Y2InSbO7 in Imma by r2SCAN meta-GGA -> vibrational Helmholtz free energy at 50 K 64 meV per atom, vibrational Helmholtz free energy at 100 K 63 meV per atom, vibrational Helmholtz free energy at 200 K 53 meV per atom, vibrational Helmholtz free energy at 298 K 36 meV per atom, vibrational Helmholtz free energy at 600 K -53 meV per atom, vibrational Helmholtz free energy at 1000 K -226 meV per atom
MgCdSi2As4 in I-4 by r2SCAN meta-GGA -> vibrational Helmholtz free energy at 50 K 39 meV per atom, vibrational Helmholtz free energy at 100 K 35 meV per atom, vibrational Helmholtz free energy at 200 K 18 meV per atom, vibrational Helmholtz free energy at 298 K -9 meV per atom, vibrational Helmholtz free energy at 600 K -133 meV per atom, vibrational Helmholtz free energy at 1000 K -357 meV per atom
Sc3GaN in Pm-3m by r2SCAN meta-GGA -> vibrational Helmholtz free energy at 50 K 48 meV per atom, vibrational Helmholtz free energy at 100 K 47 meV per atom, vibrational Helmholtz free energy at 200 K 34 meV per atom, vibrational Helmholtz free energy at 298 K 13 meV per atom, vibrational Helmholtz free energy at 600 K -91 meV per atom, vibrational Helmholtz free energy at 1000 K -288 meV per atom
BaMgSnSb2 in Cmc21 by r²SCAN+rVV10 -> vibrational Helmholtz free energy at 50 K 19 meV per atom, vibrational Helmholtz free energy at 100 K 11 meV per atom, vibrational Helmholtz free energy at 200 K -18 meV per atom, vibrational Helmholtz free energy at 298 K -59 meV per atom, vibrational Helmholtz free energy at 600 K -229 meV per atom, vibrational Helmholtz free energy at 1000 K -514 meV per atom
B20 CoGe in P213 by r2SCAN meta-GGA -> vibrational Helmholtz free energy at 50 K 36 meV per atom, vibrational Helmholtz free energy at 100 K 34 meV per atom, vibrational Helmholtz free energy at 200 K 19 meV per atom, vibrational Helmholtz free energy at 298 K -7 meV per atom, vibrational Helmholtz free energy at 600 K -126 meV per atom, vibrational Helmholtz free energy at 1000 K -344 meV per atom
aragonite-type NdBO3 by r2SCAN meta-GGA -> vibrational Helmholtz free energy at 50 K 92 meV per atom, vibrational Helmholtz free energy at 100 K 91 meV per atom, vibrational Helmholtz free energy at 200 K 82 meV per atom, vibrational Helmholtz free energy at 298 K 67 meV per atom, vibrational Helmholtz free energy at 600 K -11 meV per atom, vibrational Helmholtz free energy at 1000 K -165 meV per atom
Hf(SO4)2·4H2O in Fddd by r²SCAN+rVV10 -> vibrational Helmholtz free energy at 50 K 168 meV per atom, vibrational Helmholtz free energy at 100 K 167 meV per atom, vibrational Helmholtz free energy at 200 K 161 meV per atom, vibrational Helmholtz free energy at 298 K 150 meV per atom, vibrational Helmholtz free energy at 600 K 92 meV per atom, vibrational Helmholtz free energy at 1000 K -29 meV per atom
SrZnNi(PO4)2 in P-1 by r²SCAN+U -> vibrational Helmholtz free energy at 50 K 84 meV per atom, vibrational Helmholtz free energy at 100 K 83 meV per atom, vibrational Helmholtz free energy at 200 K 74 meV per atom, vibrational Helmholtz free energy at 298 K 59 meV per atom, vibrational Helmholtz free energy at 600 K -21 meV per atom, vibrational Helmholtz free energy at 1000 K -178 meV per atom
ordered SnSe0.25S0.75 in Pm by r²SCAN+rVV10 -> vibrational Helmholtz free energy at 50 K 25 meV per atom, vibrational Helmholtz free energy at 100 K 18 meV per atom, vibrational Helmholtz free energy at 200 K -7 meV per atom, vibrational Helmholtz free energy at 298 K -43 meV per atom, vibrational Helmholtz free energy at 600 K -198 meV per atom, vibrational Helmholtz free energy at 1000 K -463 meV per atom
Bi2OS2 in P4/nmm by r²SCAN+rVV10 -> vibrational Helmholtz free energy at 50 K 33 meV per atom, vibrational Helmholtz free energy at 100 K 28 meV per atom, vibrational Helmholtz free energy at 200 K 7 meV per atom, vibrational Helmholtz free energy at 298 K -25 meV per atom, vibrational Helmholtz free energy at 600 K -164 meV per atom, vibrational Helmholtz free energy at 1000 K -408 meV per atom
orthorhombic Y2Mo3O12 in Pbcn by r2SCAN meta-GGA -> vibrational Helmholtz free energy at 50 K 68 meV per atom, vibrational Helmholtz free energy at 100 K 64 meV per atom, vibrational Helmholtz free energy at 200 K 51 meV per atom, vibrational Helmholtz free energy at 298 K 29 meV per atom, vibrational Helmholtz free energy at 600 K -73 meV per atom, vibrational Helmholtz free energy at 1000 K -263 meV per atom
CdSe in R3m by r²SCAN+rVV10 -> vibrational Helmholtz free energy at 50 K 21 meV per atom, vibrational Helmholtz free energy at 100 K 14 meV per atom, vibrational Helmholtz free energy at 200 K -14 meV per atom, vibrational Helmholtz free energy at 298 K -53 meV per atom, vibrational Helmholtz free energy at 600 K -218 meV per atom, vibrational Helmholtz free energy at 1000 K -496 meV per atom